At the DFT (LDA) level, Ti2ZnIn (P4/mmm) shows a volume of the unit cell of 64.31 Å³ and a number of atoms in the cell of 4.

According to MACE-MPA-0 (machine-learned potential), trigonal ordered In₀.₂₅Ga₀.₇₅N (#156) has a volume of the unit cell (16 atoms) of 202.7 Å³ and a volume per atom of 12.67 Å³.